According to r²SCAN, P4O7S (P-1) has a magnetic moment of 0.00 Bohr magnetons per atom.
According to LDA, V₂Mo₂SeTe₇ (P3m1) has a magnetic moment of 0.12 Bohr magnetons per atom.